Simulation summary

According to r2SCAN meta-GGA, the (0001) surface of GaAl7O12 (R-3) has an E_surf of 1.70 J/m².
At the r2SCAN meta-GGA level, the (10-10) face of WC-type MoC shows an E_surf of 3.52 J/m².
At the r2SCAN meta-GGA level, the (-121) face of Mn3Fe3(PO4)4 (No. 2) (remark: perhaps lowered by a distortion) shows an E_surf of 0.74 J/m².
At the r2SCAN meta-GGA level, the (001) surface of CaTi2SnO6 (Amm2) (remark: may be polar) shows an E_surf of 1.07 J/m².
According to r2SCAN meta-GGA, the (40-1) surface of SrCu2Sn2 (C2/m) (ending in Cu over SrSn2) has an E_surf of 0.62 J/m².
According to DFT (PBEsol), the (001) surface of BaSrGe3 (Cmcm) (4.2 Å film) has an E_surf of 0.65 J/m².
At the r²SCAN+rVV10 level, the (100) face of GaAlP2 (No. 115) shows an E_surf of 1.12 J/m².
According to r2SCAN meta-GGA, the (110) face of TmPd6Bi (No. 225) has an E_surf of 1.41 J/m².
According to r2SCAN meta-GGA, the (011) face of antipolar orthorhombic ZrO2 has an E_surf of 1.39 J/m². Experiment gives ZrO2 (amorphous) a mean surface energy of 0.5 J/m² (surface in air, drop solution calorimetry).
According to PET-OMat-S (machine-learned potential), the (100) surface of Ni5Ge (C2/m) (3.7 Å film) has an E_surf of 2.25 J/m².
At the r2SCAN meta-GGA level, the (01-11) face of Li2BaMg(PO4)2 (No. 147) shows an E_surf of 0.79 J/m².
At the r²SCAN+SOC level, the (100) face of TiAgAl2 (No. 119) (5.8 Å thick film) shows an E_surf of 1.70 J/m².